When Ni2Cu3Zn3 (Pmmm) is calculated with r²SCAN, the electric field gradient Vzz at Ni is -1.19 ×10²¹ V/m², the asymmetry parameter of the electric field gradient at Ni is 0.77, the modulus of the nickel nuclear quadrupole coupling e²Qq/h is 4.65 MHz and the max. NQR freq. (Ni) is 2.55 MHz.